DFT results

Ga₂Zn₂O₅ [R3m] by HSE12 => volume of the conventional unit cell (hexagonal axes, 27 atoms) 292.5 Å³
ZrNb2TaS8 [P3m1] by r2SCAN+D3(BJ) => volume of the conventional unit cell (12 atoms) 243.8 Å³
ZrPbO₃ [P4mm] by r2SCAN+rVV10 => volume of the conventional unit cell (5 atoms) 72.36 Å³, volume per atom 14.47 Å³
ZrTaHf [I4mm] by r²SCAN => volume of the conventional unit cell 125.7 Å³, number of atoms in the cell 6
HgCd₂Be₂Se₅ [R3m] by r²SCAN => volume of the conventional unit cell (hexagonal axes) 722.8 Å³, number of atoms in the cell 30
CrScB₄ [Pbam] by r²SCAN => volume of the conventional unit cell (Z = 4) 215.5 Å³
BiAs [Pnma] by HSE06+D3 => volume of the conventional unit cell (Z = 4) 206.9 Å³
Al₂GeSe [I4̄2d] by r²SCAN => volume of the conventional unit cell 378.3 Å³, number of formula units Z 4